Simulation summary

Q: What does DFT (r2SCAN) give for CuBa2PO (P21/m)?
A: The electron occupation of the 5p subshell per barium atom is 5.9, the normalized first moment of the occupied Ba 5p projected density of states about the VBM is -13.35 eV, the electron occupation of the 3d subshell per copper atom is 9.8, the normalized first moment of the occupied Cu 3d projected density of states about the VBM is -2.59 eV, the electron occupation of the 3p subshell per phosphorus atom is 4.7 and the normalized first moment of the occupied P 3p projected density of states about the VBM is -1.97 eV.

Task: estimate the r2SCAN+rVV10 result for Cs5BiF2 (Cmcm).
Answer: electron occupation of the 5p subshell per cesium atom 5.9, normalized first moment of the occupied Cs 5p projected density of states about the VBM -10.03 eV, electron occupation of the 6s subshell per bismuth atom 1.8, normalized first moment of the occupied Bi 6s projected density of states about the VBM -8.88 eV, electron occupation of the 6p subshell per bismuth atom 4.7 and normalized first moment of the occupied Bi 6p projected density of states about the VBM -0.34 eV